DFT results

Sn₃PbO₈ (Immm, No. 71); GGA-PBEsol; mean linear thermal expansion coefficient at 300 K: 3.974 10⁻⁶/K; mean Grüneisen parameter at 300 K: 0.800; heat capacity at constant pressure at 300 K: 232.1 J/(mol K); entropy at 298.15 K: 241.4 J/(mol K)
diamond cubic Si (Fd-3m); LDA; mean linear thermal expansion coefficient at 300 K: 2.410 10⁻⁶/K; mean Grüneisen parameter at 300 K: 0.417; heat capacity at constant pressure at 300 K: 19.91 J/(mol K); entropy at 298.15 K: 19.36 J/(mol K); vs measured: linear thermal expansion coefficient = 2.5 10⁻⁶/K (diamond cubic, 298 K), Grüneisen parameter = 0.45 (298 K), heat capacity = 20 J/(mol K) (at STP), standard entropy = 18.8 J/(mol K) (diamond, 298 K)